With r2SCAN+rVV10 with HSE06 band edges, we obtain for HfS2 on PdS2 (remark: this method failed a lab check: barrier for holes) a VBM of the bottom layer relative to the top layer of 0.636 eV.
With r²SCAN, we obtain for KNa2AuO2 (potassium sodium gold oxide) (Pnnm, No. 58) (remark: without LO-TO splitting) a highest Γ-point phonon frequency of 612 cm⁻¹.